Computed values

compound	symmetry	method	result
HfSiO4	Cmmm	HSE06	cell volume V (Z = 2) 120.4 Å³
monoclinic F4 Sb1 Tl1	C2, monoclinic	MACE-MPA-0 (machine-learned potential)	cell volume V 280.5 Å³; number of formula units Z 2